According to r²SCAN+SOC, ordered InP0.8As0.2 (R-3m) (remark: doubtful) has a density of states within about 0.2 eV of the Fermi level of 0.406 states/eV per atom.

According to r²SCAN+D3(BJ)-ATM, Nb2GaC MAX phase (P63/mmc) ((11-20)-plane biaxial strain: +1.2%) has a density of states within about 0.2 eV of the Fermi level of 0.419 states/eV per atom, an energy relative to the unstrained cell of 4.515 meV/atom and a mean in-plane stress, positive in tension of 4.246 GPa.